Simulation summary

monoclinic Ga4CaO7 (#15), oxygen vacancy
functional: DD-RSH-CAM
remark: further charges may be stable
transition level above valence band (+2/0): 4.37 eV
transition level below conduction band (+2/0): 2.15 eV

cubic GeSe2O6 (#205), interstitial oxygen
functional: DD-RSH-CAM
remark: further charges may be stable
transition level above valence band (+1/0): 2.60 eV
transition level below conduction band (+1/0): 4.35 eV
transition level above valence band (0/-2): 4.92 eV
transition level below conduction band (0/-2): 2.03 eV

beta-Ga2O3 (C2/m), Hf on Ga's site next to S on O's site
functional: hybrid DFT (HSE06)
remark: Hf_Ga–S_O(+5) may not be converged; the host may rearrange around Hf_Ga–S_O(+5)
transition level above valence band (+5/+3): 0.91 eV
transition level below conduction band (+5/+3): 3.28 eV

amorphous GeO2, interstitial Cu, mean over sites
functional: hybrid DFT (HSE06)
remark: this method failed its lab check; a learned potential made the glass
transition level above valence band (+2/+1): 1.49 eV
transition level below conduction band (+2/+1): 3.74 eV
transition level above valence band (+1/0): 4.63 eV
transition level below conduction band (+1/0): 0.59 eV
transition level above valence band (0/-1): 3.99 eV
transition level below conduction band (0/-1): 1.23 eV

orthorhombic BaTeS3 (#62), interstitial sulfur
functional: hybrid DFT (HSE06)
transition level above valence band (+2/0): 0.73 eV
transition level below conduction band (+2/0): 1.95 eV
transition level above valence band (0/-2): 2.13 eV
transition level below conduction band (0/-2): 0.55 eV

chalcopyrite BeSiP2, interstitial silicon
functional: hybrid DFT (HSE06)
transition level above valence band (+2/0): 1.21 eV
transition level below conduction band (+2/0): 0.66 eV
transition level above valence band (0/-2): 1.75 eV
transition level below conduction band (0/-2): 0.13 eV

AgAuTeSe3 (P21/m), interstitial H
functional: r²SCAN+rVV10 with HSE06 band edges
transition level above valence band (+1/0): 0.20 eV
transition level below conduction band (+1/0): 0.02 eV

tetragonal Zn2TeSe (#122), zinc vacancy
functional: r²SCAN+rVV10 with HSE06 band edges
remark: further charges may be stable
transition level above valence band (-1/-2): 0.83 eV
transition level below conduction band (-1/-2): 1.46 eV

chalcopyrite AgAlS2 (I-42d), Ag vacancy
functional: r²SCAN with HSE06 band edges
remark: further charges may be stable
transition level above valence band (0/-1): 0.47 eV
transition level below conduction band (0/-1): 2.69 eV

monoclinic SnPtCa2O6 (#14), platinum antisite on the calcium site
functional: DD-RSH-CAM
remark: further charges may be stable
transition level above valence band (+2/+1): 1.35 eV
transition level below conduction band (+2/+1): 2.35 eV
transition level above valence band (+1/0): 1.98 eV
transition level below conduction band (+1/0): 1.72 eV

wurtzite-stannite SnHgAg2Se4, mercury-site lanthanum
functional: hybrid DFT (HSE06)
transition level above valence band (+1/0): 0.47 eV
transition level below conduction band (+1/0): 0.00 eV

monoclinic Li2HfO3 (lithium hafnate) (#15), oxygen vacancy, Wyck. 8f, x/a = 0.23, y/b = 0.42, z/c = 0.51
functional: DD-RSH-CAM
remark: further charges may be stable
transition level above valence band (+2/+1): 4.88 eV
transition level below conduction band (+2/+1): 2.80 eV
transition level above valence band (+1/0): 5.61 eV
transition level below conduction band (+1/0): 2.06 eV
transition level above valence band (0/-2): 7.03 eV
transition level below conduction band (0/-2): 0.64 eV

monoclinic NbCa7Si4O17F (#7), fluorine vacancy
functional: r²SCAN with HSE06 band edges
transition level above valence band (+1/0): 4.50 eV
transition level below conduction band (+1/0): 1.08 eV

monoclinic SnAl4Se7 (#7), aluminum-site iron, site 2a: 0.5 0.07 0.0
functional: r²SCAN+rVV10 with HSE06 band edges
remark: further charges may be stable
transition level above valence band (0/-1): 1.38 eV
transition level below conduction band (0/-1): 1.83 eV
transition level above valence band (-1/-2): 2.81 eV
transition level below conduction band (-1/-2): 0.40 eV

m-hafnia, barium–tungsten defect pair (Ba_Hf–W_Hf)
functional: PBE0
transition level above valence band (+1/0): 1.41 eV
transition level above valence band (0/-1): 3.79 eV
transition level above valence band (-1/-2): 4.43 eV

CdZnSe2 (P3m1), interstitial Se
functional: r²SCAN+rVV10 with HSE06 band edges
transition level above valence band (+1/0): 0.18 eV
transition level below conduction band (+1/0): 1.57 eV

kesterite-type copper zinc germanium sulfide, zinc antisite on the germanium site
functional: r²SCAN with HSE06 band edges
transition level above valence band (0/-1): 0.10 eV
transition level below conduction band (0/-1): 1.81 eV
transition level above valence band (-1/-2): 0.51 eV
transition level below conduction band (-1/-2): 1.39 eV

LaBi3Se6 (P21/m), Fe on La's site
functional: hybrid DFT (HSE06)
transition level above valence band (0/-1): 0.08 eV
transition level below conduction band (0/-1): 1.50 eV

valentinite (antimony(III) oxide), antimony-site aluminum
functional: r²SCAN with HSE06 band edges
remark: further charges may be stable
transition level above valence band (0/-2): 2.67 eV
transition level below conduction band (0/-2): 0.52 eV

beta-SnS (Cmcm), Li on Sn's site
functional: hybrid DFT (HSE06)
remark: By its imaginary polar vibration the perfect crystal would distort at 0 K, and these numbers are for the undistorted form
transition level above valence band (0/-1): 0.00 eV
transition level below conduction band (0/-1): 0.56 eV

Ge3SiO8 (P3221), Cl on O's site, site 6c at 0.19 0.55 0.92
functional: hybrid DFT (HSE06)
transition level above valence band (+1/-1): 4.40 eV
transition level below conduction band (+1/-1): 1.54 eV

Si2ON2 (Cmc21), Nb on Si's site
functional: hybrid DFT (HSE06)
transition level above valence band (+1/0): 3.01 eV
transition level below conduction band (+1/0): 3.58 eV
transition level above valence band (0/-1): 4.58 eV
transition level below conduction band (0/-1): 2.01 eV
transition level above valence band (-1/-2): 5.71 eV
transition level below conduction band (-1/-2): 0.87 eV

monoclinic Tl2Rb3I5 (#12), thallium-site barium
functional: r²SCAN+rVV10 with HSE06 band edges
transition level above valence band (+1/0): 3.68 eV
transition level below conduction band (+1/0): 0.13 eV

CaB5O8(OH)·H2O (P21/c), Si on B's site, site 4e at 0.32 0.05 0.65
functional: r²SCAN+rVV10 with HSE06 band edges
transition level above valence band (+1/-1): 4.64 eV
transition level below conduction band (+1/-1): 2.68 eV

BaMgTe2O7 (Ama2), C on O's site, site 4b at 0.25 0.49 0.96
functional: hybrid DFT (HSE06)
transition level above valence band (+4/+2): 1.75 eV
transition level below conduction band (+4/+2): 2.07 eV
transition level above valence band (+2/0): 2.18 eV
transition level below conduction band (+2/0): 1.63 eV

tetragonal Cd2OSe (#122), selenium-site fluorine
functional: r²SCAN with HSE06 band edges
remark: Its formation energy is below zero at every Fermi level, so either the crystal takes up this defect in bulk, or a competing phase that would limit it isn't listed
transition level above valence band (+1/0): 0.83 eV
transition level below conduction band (+1/0): 0.01 eV

triclinic Pb2B2O5 (#1), interstitial oxygen
functional: DD-RSH-CAM
transition level above valence band (0/-1): 2.38 eV
transition level below conduction band (0/-1): 2.33 eV
transition level above valence band (-1/-2): 2.58 eV
transition level below conduction band (-1/-2): 2.13 eV

orthorhombic Cu2SiSeS2 (#44), sulfur-site nitrogen
functional: DD-RSH-CAM
transition level above valence band (0/-1): 0.92 eV
transition level below conduction band (0/-1): 0.75 eV

K2LiGaF6 (Fm-3m), F vacancy
functional: r²SCAN with HSE06 band edges
transition level above valence band (+1/0): 6.19 eV
transition level below conduction band (+1/0): 2.84 eV
transition level above valence band (0/-1): 6.63 eV
transition level below conduction band (0/-1): 2.39 eV

tetragonal CuAlBr4 (copper(I) tetrabromoaluminate) (#112), hydrogen at an interstitial site
functional: hybrid DFT (HSE06)
transition level above valence band (+1/0): 1.36 eV
transition level below conduction band (+1/0): 2.62 eV
transition level above valence band (0/-1): 1.76 eV
transition level below conduction band (0/-1): 2.23 eV

cubic Al3GaAs4 (#215), gallium-site silicon
functional: r²SCAN with HSE06 band edges
transition level above valence band (+1/0): 1.88 eV
transition level below conduction band (+1/0): 0.02 eV

α-tellurium dioxide (#92), oxygen-site chlorine
functional: hybrid DFT (HSE06)
transition level above valence band (+1/-1): 3.08 eV
transition level below conduction band (+1/-1): 1.07 eV